Calculated properties

TiNbO4 in No. 119, uniaxial strain ε = +2% along [001] / PBEsol+DMFT / electronic heat capacity coefficient γ: 106.02 mJ/(mol K²)
ZrTi2Si2 in No. 127, uniaxial strain ε = -3% along [001] / PBEsol+DMFT / electronic heat capacity coefficient γ: 9.540 mJ/(mol K²)
ScRuAl5 in P4/mmm / PBEsol+DMFT / electronic heat capacity coefficient γ: 6.118 mJ/(mol K²)
TiCoP(001) in No. 62, 6.8-Å-thick slab / PBEsol+DMFT / electronic heat capacity coefficient γ: 7.833 mJ/(mol K²)
PbMoSe3Te in No. 6 / PBEsol+DMFT / electronic heat capacity coefficient γ: 9.084 mJ/(mol K²)
W2Nb2C3 in C2/m / PBEsol+DMFT / electronic heat capacity coefficient γ: 7.035 mJ/(mol K²)
Sr2RuAgSi2 in No. 115 / PBEsol+DMFT / electronic heat capacity coefficient γ: 7.698 mJ/(mol K²)
ReB2-type RuB2(10-10) in No. 194, 10.0-Å-thick slab / PBEsol+DMFT / electronic heat capacity coefficient γ: 2.268 mJ/(mol K²)
Sc2Mn4SiGeC2 in No. 38, +2.25% [100]/[001] shear strain / PBEsol+DMFT / electronic heat capacity coefficient γ: 84.76 mJ/(mol K²)
TiAg6Al5 in No. 65, biaxial ε_∥ = +1%, (001) plane / PBEsol+DMFT / electronic heat capacity coefficient γ: 14.69 mJ/(mol K²)
La3Co2Ga3 in C2/m, (010) surface, 6.5 Å film / PBEsol+DMFT / electronic heat capacity coefficient γ: 17.376 mJ/(mol K²)
Co3NiAl2 in Cm / PBEsol+DMFT / electronic heat capacity coefficient γ: 34.362 mJ/(mol K²)